{"compound": "Mg4PtCu", "space_group": "I422", "method": "DFT-PBEsol", "bulk modulus [GPa]": 72}
{"compound": "Y3Al4Si6", "space_group": "P-3m1", "method": "DFT-r2SCAN", "bulk modulus [GPa]": 85}